Computed values

Compound	Space group	Functional	Bulk modulus B [GPa]
La4YCu5	P4/mmm	DFT-r2SCAN	60
gadolinium molybdenum oxide Gd₃MoO₇	P2₁2₁2₁	r2SCAN+U	125